DFT results

RuMo2Te4 (P-1) | r²SCAN+rVV10 | hole mass mh at 27° off the b-axis: 0.24 m₀ | hole mass mh at 23 degrees from [01−1]: 0.40 m₀ | hole effective mass at 17° from the normal to the bc plane: 2.2 m₀
BaAlRuO6 (P312) | r2SCAN | valence-band hole effective mass within the ab plane: 3.5 m₀ | c-axis hole effective mass: 5.1 m₀
Ba2Sb3 (P21/c) | r²SCAN+rVV10 | c-axis hole effective mass: 0.39 m₀ | mh* along b: 0.83 m₀ | effective mass of holes in the a direction: 0.97 m₀
ScInTe3 (Cmc21) | r²SCAN+rVV10 | mh* along b: 0.39 m₀ | effective mass of holes in the a direction: 0.64 m₀ | c-axis hole effective mass: 0.76 m₀
LiTmO2 (Pnma) | r2SCAN | effective mass of holes in the a direction: 2.3 m₀ | c-axis hole effective mass: 2.9 m₀ | mh* along b: 3.1 m₀
CrVO4-type TiPO4 (Cmcm) | r²SCAN+U | effective mass of holes in the a direction: 2.8 m₀ | c-axis hole effective mass: 3.6 m₀
C12H12Cl2N2Pt (C2/c) | r²SCAN+rVV10 | effective mass of holes at 2° to the ab-plane normal: 10 m₀ | effective mass of holes at 2° to the a-axis: 22 m₀ | mh* along b: 34 m₀
RbLi2Sb (Pmmn) | r²SCAN+rVV10 | effective mass of holes in the a direction: 0.20 m₀ | mh* along b: 0.75 m₀ | c-axis hole effective mass: 13 m₀
Ag2Cr2O7 (C2/m) | r2SCAN | effective mass of holes at 24° to the ab-plane normal: 0.83 m₀ | mh* along b: 3.9 m₀ | hole mass mh at 5 degrees from [10−1]: 8.9 m₀
CaBi2Se4 (Cmcm) | r²SCAN+rVV10 | c-axis hole effective mass: 0.27 m₀ | mh* along b: 1.0 m₀ | effective mass of holes in the a direction: 1.9 m₀
NdBi2O4Br (P4/mmm) | r2SCAN | valence-band hole effective mass within the ab plane: 1.1 m₀ | c-axis hole effective mass: 1.2 m₀
C14H8Ag2N8 (P-1) | r²SCAN+rVV10 | effective mass of holes at 2° to the a-axis: 1.4 m₀ | effective mass of holes at 5° to the ab-plane normal: 5.1 m₀ | mh* (3° from b*): 45 m₀
La2Cu2O5 (C2/m) | r2SCAN | mh* along b: 0.41 m₀ | effective mass of holes at 12° to the a-axis: 9.2 m₀
Na3Y3TcO8 (R-3m) | r2SCAN | valence-band hole effective mass within the ab plane: 2.5 m₀ | c-axis hole effective mass: 6.5 m₀
C10H4Br4N2 (P-1) | r²SCAN+rVV10 | hole mass mh at 26 degrees from [011]: 2.5 m₀ | hole effective mass at 9° from the normal to the bc plane: 3.0 m₀ | hole mass mh at 7 degrees from [01−1]: 6.5 m₀
Fe2P-type BaI2 | r²SCAN+rVV10 | valence-band hole effective mass within the ab plane: 2.0 m₀ | c-axis hole effective mass: 1.4 m₀
Fe2Mo3O8 (Cmc21) | r²SCAN+U | effective mass of holes in the a direction: 12 m₀ | mh* along b: 15 m₀
Rb2BiF7 (C2/c) | r2SCAN | hole eff. mass (7° from c): 13 m₀ | mh* along b: 31 m₀
C11H12FIN4O3 (P1) | r²SCAN+rVV10 | hole mass mh at 17° off the b-axis: 1.7 m₀ | hole effective mass at 23° from the normal to the bc plane: 2.8 m₀ | effective mass of holes at 5° to the ab-plane normal: 19 m₀
AgMgHg2F8 (P-1) | r2SCAN | hole mass mh at 11 degrees from [01−1]: 9.2 m₀ | hole effective mass at 13° from the normal to the bc plane: 19 m₀
Cu(NO3)2 (P-1) | r²SCAN+rVV10 | hole mass mh at 13° off the b-axis: 2.2 m₀ | effective mass of holes at 22° to the a-axis: 7.2 m₀ | effective mass of holes at 17° to the ab-plane normal: 18 m₀
SnGeF6 (C2/m) | r2SCAN | mh* along b: 0.95 m₀ | effective mass of holes at 5° to the ab-plane normal: 2.2 m₀ | effective mass of holes at 5° to the a-axis: 3.6 m₀